Computed values

We ran hybrid DFT (HSE06) on the Sr 3d5/2 core level of Sr2Ti6O13 in C2/m and found that its binding energy from the valence band top is 133.22 eV.
When the F 1s core level of α-AlF3 in R-3c is calculated with hybrid DFT (HSE06), the binding energy from the valence band top is 680.22 eV.
When the O 1s core level of HfZrO4 in P21 (reference: IrO2, in space group 136) is calculated with DFT (r2SCAN), the binding energy from the valence band top is 527.95 eV, the binding energy shift is -2.05 eV, the initial state part of the shift is -3.61 eV and the screening part of the shift is 1.56 eV.
We ran hybrid DFT (HSE06) on the Mo 3d5/2 core level of ZrMo2O8 in Pmn21, no. 31 and found that its binding energy from the valence band top is 228.20 eV.
We ran hybrid DFT (HSE06) on the Cd 3d5/2 core level of Hg3CdS4 in I-42m, no. 121 and found that its binding energy from the valence band top is 401.62 eV.
We ran DFT (r2SCAN) on the O 1s core level of ilmenite-type ZnSnO3 in R-3 (reference: IrO2, in space group 136) and found that its binding energy from the valence band top is 528.26 eV, its binding energy shift is -1.74 eV, its initial state part of the shift is -3.23 eV and its screening part of the shift is 1.48 eV.
When the N 1s core level of MgB9N in R-3m, no. 166 is calculated with hybrid DFT (HSE06), the binding energy from the valence band top is 396.06 eV.
When the Ge 3d core level of Mg2GeO4 in Pnma (reference: germanium, in space group 227) is calculated with DFT (r2SCAN), the binding energy from the valence band top is 28.38 eV, the binding energy shift is -0.98 eV, the initial state part of the shift is -2.40 eV and the screening part of the shift is 1.42 eV.
When the Ga 2p3/2 core level of CuPt-ordered GaAlAs2 is calculated with hybrid DFT (HSE06), the binding energy from the valence band top is 1113.58 eV.